At the r²SCAN level, Hf$_4$Rh$_5$Ir (No. 12) shows a nearest neighbours (Hf–Rh) of 2.66 Å and a nearest neighbours (Hf–Ir) of 2.73 Å.
At the r²SCAN level, Pd$_3$PtAl$_3$Si (No. 146) shows a nearest neighbours (Pt–Si) of 2.48 Å, a nearest neighbours (Pd–Si) of 2.51 Å and a nearest neighbours (Pd–Al) of 2.59 Å.
According to r²SCAN, NbAuBi (No. 139) has a nearest neighbours (Nb–Au) of 2.87 Å and a nearest neighbours (Au–Bi) of 3.01 Å.
At the r2SCAN+rVV10 level, Ge3AsTe4 (Imm2) shows a nearest neighbours (Ge–Te) of 2.79 Å and a nearest neighbours (As–Te) of 2.95 Å.
At the r²SCAN level, Sc$_3$Hf$_4$NbN$_8$ (No. 166) shows a nearest neighbours (Hf–N) of 2.22 Å, a nearest neighbours (Sc–N) of 2.26 Å and a nearest neighbours (Nb–N) of 2.28 Å.
At the r²SCAN level, NiRh$_2$Zn (No. 123) shows a nearest neighbours (Ni–Rh) of 2.55 Å and a nearest neighbours (Rh–Zn) of 2.55 Å.
According to r²SCAN, MnRh$_2$S$_4$ (No. 227) has a nearest neighbours (Rh–S) of 2.38 Å and a nearest neighbours (Mn–S) of 2.40 Å.
At the r²SCAN level, HfTa5C5 (C2/m) shows a nearest neighbours (Ta–C) of 2.14 Å and a nearest neighbours (Hf–C) of 2.24 Å.
According to r²SCAN, Ba$_4$InTaO$_8$ (No. 65) has a nearest neighbours (Ta–O) of 1.98 Å, a nearest neighbours (In–O) of 2.15 Å and a nearest neighbours (Ba–O) of 2.57 Å.